Computed values

Ba3Cu2Ga3 (#12)
functional: r2SCAN meta-GGA
resistivity times mean free path along worst axis: 37.5 ×10⁻¹⁶ Ω m²

Ag2Zn7Ga2 (#12)
functional: r2SCAN meta-GGA
resistivity times mean free path along worst axis: 14.1 ×10⁻¹⁶ Ω m²

Cs3NaMn2Cl9 (P-3m1)
functional: r2SCAN+U+rVV10
resistivity times mean free path along worst axis: 391 ×10⁻¹⁶ Ω m²
spin polarisation of current: 100 %

SrRhCuSb2 (#129)
functional: r2SCAN meta-GGA
resistivity times mean free path along worst axis: 81.8 ×10⁻¹⁶ Ω m²